Calculated properties

Calculations on CuAgAsO4 in I-4 with MGGAC (remark: other calculations of this phase find no net moment) yield a net moment of 1.00 μB per formula unit.